Calculated properties

When Ni15PdSb4 (nickel palladium antimonide) (P4/mmm) is calculated with r²SCAN, the DOS at the Fermi level (SOC included) is 0.71 per eV per atom.
When intermetallic Ba2NiIr (R3m) is calculated with r2SCAN+rVV10, the DOS at the Fermi level (SOC included) is 0.45 per eV per atom.
When intermetallic V2WRu9 (R3m) is calculated with r²SCAN, the DOS at the Fermi level (SOC included) is 1.06 per eV per atom and the cohesive energy with SOC is 6.07 eV per atom.
When intermetallic CaPtSn (Pnma) is calculated with r²SCAN, the DOS at the Fermi level (SOC included) is 0.40 per eV per atom.
We ran r²SCAN on intermetallic Hf2ZrAu (P4/mmm) and found that its DOS at the Fermi level (SOC included) is 0.72 per eV per atom.
When Ir2WGa (P4/mmm) is calculated with r²SCAN, the DOS at the Fermi level (SOC included) is 0.33 per eV per atom.
We ran r2SCAN+rVV10 on intermetallic NiPtBi (P-3m1) and found that its DOS at the Fermi level (SOC included) is 0.66 per eV per atom.
When intermetallic Mg6Pd5Au (Cmmm) is calculated with r²SCAN, the DOS at the Fermi level (SOC included) is 0.35 per eV per atom.
We ran r²SCAN on intermetallic Au4Sn5Bi (Immm) and found that its DOS at the Fermi level (SOC included) is 0.51 per eV per atom.
We ran r²SCAN on intermetallic Pd4Au5Zn (P4/mmm) and found that its DOS at the Fermi level (SOC included) is 0.44 per eV per atom.
When SrLaAu2Ge2 (strontium lanthanum gold germanide) (Imm2) is calculated with r²SCAN, the DOS at the Fermi level (SOC included) is 0.54 per eV per atom.
We ran r2SCAN+rVV10 on Cd5PoS4 (I-4m2) and found that its DOS at the Fermi level (SOC included) is 0.002 per eV per atom.